When LiBN2H6 (P1) is calculated with HSE06, the unit-cell volume (10 atoms) is 86.50 Å³.
We ran PBEsol on gallium(III) phosphide and found that its unit-cell volume (Z = 4) is 160.5 Å³.
We ran PET-OMat-S (machine-learned potential) on KScSSe (P3m1) and found that its unit-cell volume (Z = 1) is 108.9 Å³.
When ordered Mg0.75Zn0.25GeO3 (C2, #5) is calculated with r²SCAN, the unit-cell volume (40 atoms) is 436.8 Å³.
When the Sc-Cd-Cu-Zn compound Sc4CdCu2Zn (R-3m, #166) is calculated with HSE06, the unit-cell volume (hexagonal axes) is 456.4 Å³ and the number of formula units Z is 3.
We ran r2SCAN+rVV10 on NbNiGa (F-43m) and found that its unit-cell volume is 184.6 Å³ and its number of atoms in the cell is 12.
When Hg3Se2Br2 (C2/m, #12) is calculated with optB88-vdW, the unit-cell volume is 1674 Å³ and the number of formula units Z is 8.
We ran r²SCAN on potassium iron selenide (KFeSe2) (C2/m, #12) and found that its unit-cell volume is 461.3 Å³, its number of formula units Z is 4 and its volume per atom is 28.83 Å³.
When strontium silver selenide (SrAg2Se2) (I4/mmm, #139) is calculated with N12, the unit-cell volume is 228.9 Å³ and the number of atoms in the cell is 10.
When La2PbSb2Te3 (P4/nmm, #129) is calculated with r2SCAN+rVV10, the unit-cell volume (16 atoms) is 506.2 Å³.
We ran PBEsol on the Ca-Pd compound CaPd5 (P6/mmm, #191) and found that its unit-cell volume is 105.0 Å³ and its number of formula units Z is 1.
We ran r²SCAN on Ti2TaSiC4 (P3m1, #156) and found that its unit-cell volume is 101.6 Å³ and its number of formula units Z is 1.
When FeH3 (Pm-3m) is calculated with r²SCAN, the unit-cell volume is 17.61 Å³, the number of atoms in the cell is 4 and the volume per atom is 4.402 Å³.
When indium aluminum phosphide (In6AlP7) (I-4m2, #119) is calculated with GFN1-xTB (tight binding), the unit-cell volume (28 atoms) is 720.8 Å³.
We ran PBEsol on Ag6CS (P-6m2, #187) and found that its unit-cell volume is 130.1 Å³ and its number of formula units Z is 1.
When manganese titanium telluride (MnTiTe2) (P6_3/mmc, #194) is calculated with r2SCAN+rVV10, the unit-cell volume is 185.8 Å³ and the number of formula units Z is 2.
We ran r²SCAN on Ca7Ge3N2 (C2/m, #12) and found that its unit-cell volume (48 atoms) is 1073 Å³.
When potassium vanadium bromide (KVBr6) (C2/m, #12) is calculated with r²SCAN, the unit-cell volume is 536.9 Å³, the number of atoms in the cell is 16 and the volume per atom is 33.56 Å³.
We ran PBEsol on NiRhSi3Ge (P2_1/m, #11) and found that its unit-cell volume (12 atoms) is 174.4 Å³.
We ran PBEsol on rock salt scandium phosphide and found that its unit-cell volume (8 atoms) is 144.6 Å³.
We ran SevenNet-l3i5 (machine-learned potential) on the Zr-Cr-Al compound ZrCr2Al4 (I4/mmm, #139) and found that its unit-cell volume is 210.8 Å³ and its number of atoms in the cell is 14.
When vanadium aluminum sulfide (VAlS3) (R32, #155) is calculated with PBEsol, the unit-cell volume (hexagonal axes, 30 atoms) is 504.5 Å³ and the volume per atom is 16.82 Å³.
When Pd2In3 (C2/m) is calculated with PBEsol, the unit-cell volume (Z = 2) is 196.2 Å³ and the volume per atom is 19.62 Å³.
When barium silver gold oxide (Ba2AgAuO4) (C2/m, #12) is calculated with r2SCAN+D4, the unit-cell volume is 284.5 Å³ and the number of formula units Z is 2.